tetragonal Al4Pd3RhLa2 in P-4m2 / r2SCAN / cell volume (Z = 1) 194.2 Å³ / volume per atom 19.42 Å³